Task: estimate the hybrid DFT (HSE06) result for F substituting for O (F_O) in ZrPtBa₂O₆ (No. 225).
Answer: (+1/0) CTL above the VBM 1.98 eV, (+1/0) CTL below the CBM 1.33 eV, (0/-1) CTL above the VBM 3.06 eV and (0/-1) CTL below the CBM 0.26 eV

Task: estimate the hybrid DFT (HSE06) result for P vacancy in AgAlP2S6 (Fdd2).
Answer: (+1/0) CTL above the VBM 1.31 eV, (+1/0) CTL below the CBM 1.85 eV, (0/-1) CTL above the VBM 1.46 eV and (0/-1) CTL below the CBM 1.71 eV

Q: What does hybrid DFT (HSE06) give for Ag vacancy in AgTaS3 (Cmcm)?
A: The (0/-1) CTL above the VBM is 0.02 eV and the (0/-1) CTL below the CBM is 0.36 eV.

Task: estimate the hybrid DFT (HSE06) result for Al substituting for Zn (Al_Zn) in ordered Cd₀.₅Zn₀.₅S (No. 115) (remark: further charges may be stable).
Answer: (+1/0) CTL above the VBM 2.51 eV and (+1/0) CTL below the CBM 0.03 eV